When the molybdenum aluminum carbide Mo3AlC2 [P6_3/mmc, hexagonal] is calculated with PET-OMat-S (machine-learned potential), the cell volume is 149.0 Å³ and the number of atoms in the cell is 12.
When PbBi2Se4 [R-3m] is calculated with HSE06+D3, the cell volume (hexagonal axes, Z = 3) is 569.7 Å³.
We ran PBEsol on HgAg2GeS2Te2 [Ama2, orthorhombic] and found that its cell volume is 851.9 Å³, its number of formula units Z is 4 and its volume per atom is 26.62 Å³.
We ran SCAN+rVV10 on La2TiN2S2 [I4/mmm] and found that its cell volume is 244.0 Å³ and its number of formula units Z is 2.
When Cs2LiCrCl6 [P-3m1] is calculated with r2SCAN+rVV10, the cell volume (Z = 1) is 261.4 Å³.
We ran PBEsol on the copper gallium bromide CuGaBr4 [I-4, tetragonal] (remark: doubtful: two programs disagree under PBEsol) and found that its cell volume is 346.9 Å³ and its number of atoms in the cell is 12.
We ran r2SCAN+rVV10 on (NH4)2C4O4 [C2/m, monoclinic] and found that its cell volume (36 atoms) is 324.4 Å³ and its volume per atom is 9.010 Å³.
We ran r2SCAN+rVV10 on CdSb2 [Pna21] and found that its cell volume is 424.0 Å³ and its number of atoms in the cell is 12.